| formula | space group | method | remark | result |
|---|---|---|---|---|
| As2 In3 P1 | No. 44 | BLYP+D3(BJ) | - | conventional cell volume (12 atoms) 336.7 Å³ |
| In2O3 | Cmcm | r²SCAN | - | unit cell volume 238.6 Å³; number of atoms in the cell 20 |
| cesium hexafluorohafnate | No. 164 | vdW-DF-C09 | - | unit cell volume (Z = 1) 166.3 Å³ |
| ordered Cu2Al0.5In0.5S3 | No. 8 | r²SCAN | - | cell volume V (24 atoms) 454.9 Å³ |
| MgCdZn2O4 | Pc | HSE | - | unit-cell volume 205.9 Å³; number of atoms in the cell 16 |
| β′-CdAg | - | GGA-PBE | - | unit cell volume (2 atoms) 38.88 Å³; volume per atom 19.44 Å³ |
| KIn2AcI6 | R3 | r²SCAN+rVV10 | - | unit cell volume (hexagonal axes, Z = 3) 1435 Å³; volume per atom 47.84 Å³ |
| low-temperature argyrodite Ag8SnSe6 | - | vdW-DF-cx | it relaxed far from the starting structure | unit cell volume 667.2 Å³; number of atoms in the cell 30 |
| Cr1 P1 Th1 | No. 129 | r²SCAN | - | cell volume V (Z = 2) 120.1 Å³ |
| In4 S2 Se3 Te1 | No. 6 | r²SCAN+D3(BJ) | - | cell volume V 266.1 Å³; number of formula units Z 1 |
| ordered Cd0.5Zn0.5Se0.25S0.75 | No. 5 | GGA-PBEsol | - | unit cell volume (16 atoms) 360.6 Å³ |
| In1 Pb1 Te2 | No. 123 | MACE-MPA-0 (machine-learned potential) | - | cell volume (Z = 1) 134.1 Å³; volume per atom 33.52 Å³ |